AlGa5Sb6 in Cm by PBE+D3 -> unit cell volume (Z = 2) 716.9 Å³
PdNi3Sn3 in Cm by DFT (r2SCAN) -> cell volume 234.7 Å³, number of formula units Z 2
Mg3MnO4 in Pm-3m by r²SCAN+U -> unit cell volume 78.64 Å³, number of formula units Z 1
InGa4AlN6 in R3 by r²SCAN+D4 -> unit-cell volume (hexagonal axes) 421.6 Å³, number of atoms in the cell 36
TlMg(CO3)2 in R-3 by DFT (r2SCAN) -> cell volume V (hexagonal axes, 30 atoms) 340.5 Å³, volume per atom 11.35 Å³
AsCaSY in R3m by r²SCAN+rVV10 -> unit cell volume (hexagonal axes, Z = 3) 287.7 Å³
Cd2SSe2TeZn2 in Amm2 by Stillinger-Weber (force field) -> unit cell volume 413.4 Å³, number of atoms in the cell 16
Li4CuNCl2 in Immm by DFT (r2SCAN) -> unit cell volume (Z = 2) 249.1 Å³
As4BeMgSi2 in I-4 by PBEsol+D3 -> cell volume V (16 atoms) 330.9 Å³
Cu3Pr3Sb4 in I-43d by DFT (r2SCAN) -> unit-cell volume 942.0 Å³, number of formula units Z 4
AsBO3Se in P21 by r²SCAN+rVV10 -> conventional cell volume 1070 Å³, number of atoms in the cell 72
Tl2FBr in R-3m by DFT (PBEsol) -> cell volume (hexagonal axes, Z = 3) 322.5 Å³